With r2SCAN shifted to the HSE06 gap, we obtain for Ru2TiGe (Fm-3m) an α at 589 nm (direct transitions only) of 26 per μm and an ideal solar conversion efficiency of a 0.5 micron thick PV cell without phonon-assisted absorption of 19.7 %.